Q: What does r2SCAN+U give for TbCrTeO6 (P-31c, no. 163) (remark: 4f moments left out)?
A: The net magnetic moment is 0.00 μB per formula unit.

Task: estimate the r2SCAN+U result for Ni4O(PO4)2 (P21/c, no. 14) (remark: the magnetic order is undecided).
Answer: net magnetic moment 4.00 μB per formula unit

Q: What does HSEsol give for Rb2NaMnO4 (P21/m, no. 11)?
A: The net magnetic moment is 2.0 μB per formula unit.

Task: estimate the GGA-PBE result for Sr2RuBiO6 (P4/mmm, no. 123) (remark: another spin order may be lower).
Answer: net magnetic moment 2.00 μB per formula unit

Task: estimate the r²SCAN result for Hf4Fe3Ir (P4/mmm, no. 123) (remark: another spin order may be lower).
Answer: net magnetic moment 1.21 μB per formula unit

Q: What does r²SCAN give for Ca26MgF54 (Fm-3m, no. 225)?
A: The net magnetic moment is 0.00 μB per formula unit.

Task: estimate the r2SCAN+rVV10 result for MgZn2As2 (P-3m1, no. 164).
Answer: net magnetic moment 0.00 μB per formula unit

Q: What does r²SCAN give for TaNb2O5 (Pm-3n, no. 223)?
A: The net magnetic moment is 0.00 μB per formula unit.

Q: What does r²SCAN give for Zr4Rh7Si6 (Im-3m, no. 229)?
A: The net magnetic moment is 0.00 μB per formula unit.

Q: What does r2SCAN+rVV10 give for WS3 (tungsten trisulfide) (Amm2, no. 38)?
A: The net magnetic moment is 0.00 μB per formula unit.

Q: What does r²SCAN give for LiZnScN2 (P3m1, no. 156)?
A: The net magnetic moment is 0.00 μB per formula unit.

Task: estimate the r2SCAN+rVV10 result for Ge2SeS (P21/m, no. 11).
Answer: net magnetic moment 0.00 μB per formula unit

Q: What does r²SCAN give for CsHf2N3 (I4/mmm, no. 139)?
A: The net magnetic moment is 0.00 μB per formula unit.

Task: estimate the r2SCAN+rVV10 result for indium antimonide-I.
Answer: net magnetic moment 0.00 μB per formula unit

Q: What does r²SCAN give for AgZn2Al (Pmm2, no. 25)?
A: The net magnetic moment is 0.00 μB per formula unit.

Q: What does OFR2 give for FeV2Si2 (P4/mbm, no. 127) (remark: other calculations of this phase find no net moment)?
A: The net magnetic moment is 1.43 μB per formula unit.

Q: What does r²SCAN give for MnTi3N4 (Pm-3m, no. 221)?
A: The net magnetic moment is 3.54 μB per formula unit.

Q: What does r2SCAN+rVV10 give for Hg5In2Se8 (I-4m2, no. 119)?
A: The net magnetic moment is 0.00 μB per formula unit.

Q: What does GGA-PBE give for CeCu2SiGe (I4mm, no. 107)?
A: The net magnetic moment is 0.44 μB per formula unit.